At the hybrid DFT (HSE06) level, Na3Mn2PuSe6 in C2/m shows a computed gap of one spin of 3.19 eV.
At the r²SCANh level, MgAl2O4 spinel in Fd-3m shows an elastic constant C33 of 290 GPa, an elastic constant C44 of 158 GPa and an elastic constant C66 of 158 GPa. In experiments on MgAl2O4 (Fd-3m), the C44 is 153 GPa (spinel, single crystal).